First-principles data

Within DFT (r2SCAN), CaCuN (001) [P42/mmc] is found to have a surface energy σ of 1.33 J/m².
The (211) surface of CsMgBr3 [Pm-3m] was studied in DFT (r2SCAN), where its surface energy σ equals 0.17 J/m².
HfZn3 (021) [Cmcm] was studied in DFT (r2SCAN), where its surface energy σ equals 1.66 J/m².
The (11-20) surface of Y4ZnC2Bi [P-6m2] (3.6 Å film) was studied in MACE-MPA-0 (machine-learned potential), where its surface energy σ equals 0.78 J/m².